Simulation summary

CaSc2S4 [P2/m], temperature: 300, grain: 20 by Boltzmann equation in PET-MAD, on a structure that the potential relaxed and DFT didn't → mean lattice thermal conductivity in grains of 20 nm at 300 K by the Boltzmann equation in a learned potential 3.36 W/(m K)